Simulation summary

- MnNiP6 [C2/m]: r2SCAN meta-GGA magnitude of the Ni quadrupole coupling constant 9.67 MHz, highest NQR transition frequency for Ni 5.06 MHz
- LaNiRhIn [Pmma, orthorhombic]: r2SCAN meta-GGA magnitude of the In quadrupole coupling constant 183 MHz, highest NQR transition frequency for In 30.1 MHz